Computed values

Formula	Symmetry	Theory	Remark	Magnetic moment per formula unit [μB]
PdF2-type CoF2	-	r2SCAN+U	-	0.00
RbAlAs2S5	P1	DFT-r2SCAN	-	0.00
rhombohedral AlZnLaP2O	R3m, No. 160	DFT-HSE06	-	0.00
orthorhombic Mn3CrN	Pmn2_1, No. 31	DFT-r2SCAN	-	0.27
monoclinic VTiNb2Se8	C2/m, No. 12	AM05	another spin order may be lower	1.94
trigonal RhLiKF6	P312, No. 149	DFT-PBEsol	-	1.00
orthorhombic WFeO4	Pbcn, No. 60	r2SCAN+U	-	0.00
tetragonal Ir2EuSb2	I4/mmm, No. 139	DFT (LDA)	another spin order may be lower	7.03
monoclinic BiCs	P2_1/c, No. 14	r2SCAN+rVV10	-	0.00
Fe5F18	P-31m	r2SCAN+U	-	2.00
trigonal Al5Mg3BiLa12Se27	P3, No. 143	DFT-r2SCAN	-	0.00
hexagonal Pt5Th3	P-62m, No. 189	DFT-r2SCAN	-	0.00
B2 FeCo	Pm-3m, No. 221	DFT (LDA)	-	4.27
GaSi2Se	P-3m1	DFT-PBE	-	0.00
orthorhombic Sr3P4	Fdd2, No. 43	r2SCAN+rVV10	-	0.00
hexagonal ReBe2N3	P6_3/mmc, No. 194	DFT-r2SCAN	-	0.00